HSE06 predicts that zircon gadolinium vanadate has a magnetic moment of 1.17 Bohr magnetons per atom.
r2SCAN predicts that Ti3Zn4 (R-3) has a maximum ρλ over the transport axes of 29.3 ×10⁻¹⁶ Ω m².
PET-OMAD-S (machine-learned potential) predicts that LuCuAl (P6_3/mmc) has a volume per atom of 17.9 Å3/atom.
r2SCAN gives Pt2MnIn (Pmmn) an abs(CQ) for In of 20.7 MHz and a highest nuclear quadrupole resonance frequency of indium of 3.36 MHz.
r2SCAN gives CaIrTeO6 (P-31c) a minimum Te–O interatomic distance of 1.95 Å, a minimum Ir–O interatomic distance of 2.00 Å and a minimum Ca–O interatomic distance of 2.38 Å.
r2SCAN gives V2Fe3RuBeSi (Pmm2) a bulk elastic modulus of 265 GPa.
Measurements on BaTiO3 (P4mm) find a = 3.995, c = 4.034 Å (tetragonal, 298 K) and a density of 6.02 g/cm³ (tetragonal, calculated from crystal structure). PBEsol gives tetragonal BTO a lattice parameter a of 3.957 Å, a unit-cell edge length c of 4.051 Å, a density of 6.103 g/cc and an average nearest-neighbor distance ⟨dNN⟩ of 2.084 Å.
r2SCAN+rVV10 gives TlBaUSe4 (I4mm) a spacing between the uppermost valence band and the next one of like spin of 0.15 eV.
r2SCAN predicts that ordered Sn0.5Ge0.5Se2 (I-4) ((3,3) superlattice) has a median of the energy distribution of optical transitions of 4.963 eV.
r2SCAN predicts that Li4FeSbPo2O12 (P1) has an electric field gradient Vzz at Fe of 3.29 ×10²¹ V/m², an asymmetry parameter η of the Fe EFG tensor of 0.21, an electric field gradient Vzz at Sb of -3.63 ×10²¹ V/m², an asymmetry parameter η of the Sb EFG tensor of 0.05, an abs(CQ) for Sb of 47.7 MHz and a highest nuclear quadrupole resonance frequency of antimony of 14.3 MHz.
r2SCAN+SOC predicts that MgCoIrAl (F-43m) has a MAE/V of 0.82 MJ/m³ and a magnetocrystalline energy of 0.28 meV per magnetic atom.
optB88-vdW gives Ta3NbW2Ag2 (Pmm2) a theoretical energy band gap of 0.00 eV.
SCAN predicts that RuAl2 (I4/mmm) (+1.5% biaxial strain in the (100) plane) has a volume per atom of 13.8 Å3/atom.
PBEsol predicts that MgB2GeN4 (I-42m) (+2.4% uniaxial strain along [100], other dimensions held) has a static εr of 12.1.
HSE06 gives Li6Sr3Nb2O11 (Pmma) a theoretical energy band gap of 5.20 eV.
HSE06 predicts that Sr4CaCu (P4/mmm) has a ΔEf of 0.04 eV/atom.